Calculated properties

crystal, space group, theory, result
ZrTaSi, No. 129, PET-OMat-S (machine-learned potential), volume of the unit cell 109.8 Å³; number of formula units Z 2
TaW2MoP4, No. 38, PET-MAD-S 1.6 (machine-learned potential), volume of the unit cell (16 atoms) 236.8 Å³
AuGeBi, No. 156, hybrid DFT (HSE06), volume of the unit cell (Z = 1) 73.22 Å³
NaCaSb, No. 216, DFT (PBEsol), volume of the unit cell (12 atoms) 390.5 Å³
Ca2Rh3PdAs4, No. 115, DFT (r2SCAN), volume of the unit cell 182.6 Å³; number of atoms in the cell 10; volume per atom 18.26 Å³
In6Se7, P21/m, hybrid DFT (HSE06), volume of the unit cell (26 atoms) 687.7 Å³
ZrGeO4, P21/c, DFT (PBE), volume of the unit cell (Z = 2) 126.5 Å³
Ti8Zn3Pt, No. 12, SOGGA, volume of the unit cell 372.5 Å³; number of formula units Z 2
RbLiFe2O4, No. 190, r²SCAN+U, volume of the unit cell 253.4 Å³; number of formula units Z 2; volume per atom 15.84 Å³
Ba2FeN, No. 140, DFT (r2SCAN), volume of the unit cell 476.8 Å³; number of atoms in the cell 16
Li2Nd3Fe6, No. 229, DFT (PBE), volume of the unit cell (44 atoms) 755.9 Å³; volume per atom 17.18 Å³
K3NaOs2O9, No. 194, DFT (r2SCAN), volume of the unit cell (30 atoms) 441.9 Å³; volume per atom 14.73 Å³
YIn2N3, No. 164, PET-MAD-S 1.6 (machine-learned potential), volume of the unit cell 79.04 Å³; number of formula units Z 1; volume per atom 13.17 Å³
La2ScAlO6, No. 14, DFT (r2SCAN), volume of the unit cell 241.8 Å³; number of atoms in the cell 20; volume per atom 12.09 Å³
ordered Hf0.5Zr0.5Se2, No. 119, DFT (PBEsol), volume of the unit cell 303.5 Å³; number of atoms in the cell 12
K2MnTiSe4, No. 121, DFT (r2SCAN), volume of the unit cell (Z = 2) 435.2 Å³
ZrHfN2, No. 59, DFT (LDA), volume of the unit cell 90.53 Å³; number of formula units Z 2
CdZnO2, P-4m2, DFT (PBEsol), volume of the unit cell (4 atoms) 55.58 Å³; volume per atom 13.89 Å³
CaCu6Ga2, No. 123, hybrid DFT (HSE06), volume of the unit cell (Z = 1) 139.5 Å³
Hf2Ni3Si4, No. 64, DFT (r2SCAN), volume of the unit cell (36 atoms) 476.6 Å³
Au2Zn2Sn, No. 139, DFT (r2SCAN), volume of the unit cell (Z = 2) 187.3 Å³
Nb2O5, No. 139, DFT (PBE), volume of the unit cell 268.7 Å³; number of formula units Z 2
Tl2SiTeO6, No. 163, r²SCAN+rVV10, volume of the unit cell (20 atoms) 317.4 Å³; volume per atom 15.87 Å³
LiSbO2, No. 11, SOGGA, volume of the unit cell (Z = 2) 112.6 Å³